DFT results

SrPtAl2 (space group Cmcm) by r2SCAN => unit cell volume (Z = 4) 357.4 Å³, volume per atom 22.34 Å³
orthorhombic Sc4AlN5 (space group Immm) by PBEsol => volume of the unit cell (20 atoms) 213.5 Å³
tetragonal LaScSb (space group I4/mmm) by r2SCAN+rVV10 => unit cell volume (Z = 4) 343.7 Å³
Pt2Si (space group I4/mmm) by rev-vdW-DF2 => unit cell volume 94.62 Å³, number of atoms in the cell 6